DFT results

r2SCAN+rVV10 and r2SCAN run on ZnMg₃Se₄ [P4̄3m, #215] finished: maximum squared thickness-shear coupling factor = 2.3 %, largest effective e31 of a substrate-clamped film = 0.21 C m⁻², largest piezoelectric energy harvesting (PEH) figure of merit = 0.7 GPa
r2SCAN+rVV10 and r2SCAN run on AlLa₃Te₆ [Cmc2₁, #36] finished: maximum squared thickness-shear coupling factor = 0.1 %, largest effective e31 of a substrate-clamped film = 0.09 C m⁻², largest piezoelectric energy harvesting (PEH) figure of merit = 0.07 GPa
r2SCAN run on Pt₂BaS₃ [P4₁2₁2, #92] finished: maximum squared thickness-shear coupling factor = 0.0 %, largest effective e31 of a substrate-clamped film = 0.00 C m⁻², largest piezoelectric energy harvesting (PEH) figure of merit = 0 GPa
r2SCAN run on Hf3Pd4Sb4 [I-42m] finished: maximum squared thickness-shear coupling factor = 0.2 %, largest effective e31 of a substrate-clamped film = 0.15 C m⁻², largest piezoelectric energy harvesting (PEH) figure of merit = 0.14 GPa
r2SCAN+rVV10 and r2SCAN run on chalcopyrite InLiSe₂ finished: maximum squared thickness-shear coupling factor = 1.7 %, largest effective e31 of a substrate-clamped film = 0.18 C m⁻², largest piezoelectric energy harvesting (PEH) figure of merit = 0.4 GPa
r2SCAN+U and HSE06 run on VGaMgO₄ [P4₁22, #91] finished: maximum squared thickness-shear coupling factor = 0.0 %, largest effective e31 of a substrate-clamped film = 0.01 C m⁻², largest piezoelectric energy harvesting (PEH) figure of merit = 0 GPa
r2SCAN+U and HSE06 run on FeNa₄O₃ [Cc, #9] finished: maximum squared thickness-shear coupling factor = 4.8 %, largest effective e31 of a substrate-clamped film = 0.52 C m⁻², largest piezoelectric energy harvesting (PEH) figure of merit = 3.4 GPa
r2SCAN run on shannonite (Pb₂O₄C) finished: maximum squared thickness-shear coupling factor = 0.3 %, largest effective e31 of a substrate-clamped film = 0.14 C m⁻², largest piezoelectric energy harvesting (PEH) figure of merit = 0.1 GPa
r2SCAN+U and HSE06 run on MnY₃O₇ [C222₁, #20] finished: maximum squared thickness-shear coupling factor = 0.1 %, largest effective e31 of a substrate-clamped film = 0.17 C m⁻², largest piezoelectric energy harvesting (PEH) figure of merit = 0.19 GPa
r2SCAN run on Cd₂Si₂AsP₃ [C2, #5] finished: maximum squared thickness-shear coupling factor = 0.5 %, largest effective e31 of a substrate-clamped film = 0.18 C m⁻², largest piezoelectric energy harvesting (PEH) figure of merit = 0.3 GPa
r2SCAN run on Sm₄Na₅Si₄O₁₆F [I4̄, #82] finished: maximum squared thickness-shear coupling factor = 0.6 %, largest effective e31 of a substrate-clamped film = 0.30 C m⁻², largest piezoelectric energy harvesting (PEH) figure of merit = 0.75 GPa
r2SCAN run on SrBaNF [R3m, #160] finished: maximum squared thickness-shear coupling factor = 1.2 %, largest effective e31 of a substrate-clamped film = 0.39 C m⁻², largest piezoelectric energy harvesting (PEH) figure of merit = 0.77 GPa
r2SCAN run on Al₂RuTi [F4̄3m, #216] finished: maximum squared thickness-shear coupling factor = 0.2 %, largest effective e31 of a substrate-clamped film = 0.33 C m⁻², largest piezoelectric energy harvesting (PEH) figure of merit = 0.22 GPa
r2SCAN run on 10H-SiC [P3m1] finished: maximum squared thickness-shear coupling factor = 0.0 %, largest effective e31 of a substrate-clamped film = 0.03 C m⁻², largest piezoelectric energy harvesting (PEH) figure of merit = 0 GPa
r2SCAN run on Y₂TeO₆ [P2₁2₁2₁, #19] finished: maximum squared thickness-shear coupling factor = 1.2 %, largest effective e31 of a substrate-clamped film = 0.40 C m⁻², largest piezoelectric energy harvesting (PEH) figure of merit = 1.5 GPa
r2SCAN+rVV10 and r2SCAN run on W₂SeS₃ [P6̄m2, #187] finished: maximum squared thickness-shear coupling factor = 0.0 %, largest effective e31 of a substrate-clamped film = 0.00 C m⁻², largest piezoelectric energy harvesting (PEH) figure of merit = 0 GPa
r2SCAN run on CdGa4As4Se [R3m] finished: maximum squared thickness-shear coupling factor = 0.3 %, largest effective e31 of a substrate-clamped film = 0.15 C m⁻², largest piezoelectric energy harvesting (PEH) figure of merit = 0.2 GPa
r2SCAN run on AlIrZrMg [F4̄3m, #216] finished: maximum squared thickness-shear coupling factor = 4.8 %, largest effective e31 of a substrate-clamped film = 1.28 C m⁻², largest piezoelectric energy harvesting (PEH) figure of merit = 5.2 GPa
r2SCAN+rVV10 and r2SCAN run on Bi₂MgBa₂ [Cmc2₁, #36] finished: maximum squared thickness-shear coupling factor = 9.2 %, largest effective e31 of a substrate-clamped film = 0.64 C m⁻², largest piezoelectric energy harvesting (PEH) figure of merit = 2.8 GPa
r2SCAN+rVV10 and r2SCAN run on Te2SeO7 [Pmn21] finished: maximum squared thickness-shear coupling factor = 2.8 %, largest effective e31 of a substrate-clamped film = 0.41 C m⁻², largest piezoelectric energy harvesting (PEH) figure of merit = 1.3 GPa
r2SCAN run on BiInO3 [Pna21] finished: maximum squared thickness-shear coupling factor = 18.3 %, largest effective e31 of a substrate-clamped film = 1.90 C m⁻², largest piezoelectric energy harvesting (PEH) figure of merit = 15.5 GPa
r2SCAN and HSE06 run on La3CoSiS7 [P63] finished: maximum squared thickness-shear coupling factor = 6.1 %, largest effective e31 of a substrate-clamped film = 0.83 C m⁻², largest piezoelectric energy harvesting (PEH) figure of merit = 3.9 GPa
r2SCAN and HSE06 run on RuBiBaO₆ [P312, #149] finished: maximum squared thickness-shear coupling factor = 2.3 %, largest effective e31 of a substrate-clamped film = 0.56 C m⁻², largest piezoelectric energy harvesting (PEH) figure of merit = 1.9 GPa
r2SCAN run on Co₂VScSb₂ [Pmn2₁, #31] finished: maximum squared thickness-shear coupling factor = 7.4 %, largest effective e31 of a substrate-clamped film = 1.29 C m⁻², largest piezoelectric energy harvesting (PEH) figure of merit = 5.9 GPa
r2SCAN run on Y₃Ba₂Si₂O₈F₅ [Pba2, #32] finished: maximum squared thickness-shear coupling factor = 3.9 %, largest effective e31 of a substrate-clamped film = 0.68 C m⁻², largest piezoelectric energy harvesting (PEH) figure of merit = 5.5 GPa
r2SCAN+rVV10 and r2SCAN run on Bi2GeSe4 [R3m] finished: maximum squared thickness-shear coupling factor = 5.5 %, largest effective e31 of a substrate-clamped film = 0.76 C m⁻², largest piezoelectric energy harvesting (PEH) figure of merit = 1.3 GPa
r2SCAN run on Bi2Cu2O2TeS [P4mm] finished: maximum squared thickness-shear coupling factor = 2.0 %, largest effective e31 of a substrate-clamped film = 0.54 C m⁻², largest piezoelectric energy harvesting (PEH) figure of merit = 0.31 GPa
r2SCAN+rVV10 and r2SCAN run on AlYSe₃ [Pm, #6] finished: maximum squared thickness-shear coupling factor = 5.0 %, largest effective e31 of a substrate-clamped film = 0.68 C m⁻², largest piezoelectric energy harvesting (PEH) figure of merit = 4.0 GPa
PBEsol+U run on TaCrPtO₆ [P4₂nm, #102] finished: maximum squared thickness-shear coupling factor = 0.1 %, largest effective e31 of a substrate-clamped film = 0.09 C m⁻², largest piezoelectric energy harvesting (PEH) figure of merit = 0.1 GPa
r2SCAN run on Zn₄CdSe₅ [R3m, #160] finished: maximum squared thickness-shear coupling factor = 0.1 %, largest effective e31 of a substrate-clamped film = 0.06 C m⁻², largest piezoelectric energy harvesting (PEH) figure of merit = 0.04 GPa
r2SCAN run on CaMg2AsP [P3m1] finished: maximum squared thickness-shear coupling factor = 0.1 %, largest effective e31 of a substrate-clamped film = 0.06 C m⁻², largest piezoelectric energy harvesting (PEH) figure of merit = 0.03 GPa